Calculations on AuLaMgP₂ (P3m1, No. 156) with PET-OMAD-S (machine-learned potential) yield a lowest q = 0 optical phonon frequency ν_opt (minus sign if imaginary) of 69.88 cm-1, a directionally averaged linear coefficient of thermal expansion (CTE) at 300 K of 15.94 ×10⁻⁶ K⁻¹, an α⊥c(300 K) of 12.93 ×10⁻⁶ K⁻¹, an αc at 300 K of 21.98 ×10⁻⁶ K⁻¹, a thermodynamic Grüneisen parameter γth at 300 K of 2.120 and a constant-pressure heat capacity (Cp) at 300 K of 119.35 J/(mol K).
With PBEsol+DMFT, we obtain for an IrTiGe(112̄0) slab (P6̄m2, No. 187) (4.2 Å thick) a Sommerfeld constant of 8.823 mJ/(mol K²).